TPSS gives tetragonal manganese indium gallium carbide (Mn6InGaC2) [P4/mmm] (remark: another spin order may be lower) a magnetic moment of 9.76 μB/formula unit.

r2SCAN gives triclinic CuGa2O4 (copper(II) gallate) [P-1] a magnetic moment of 0.00 μB per formula unit.

PBEsol gives Ni5Tl [Cmmm] (remark: another spin order may be lower) a magnetic moment of 1.30 μB per formula unit.

rVV10 predicts that FeMoS4Cl [P4/nmm] has a magnetic moment per formula unit of 0.00 μB.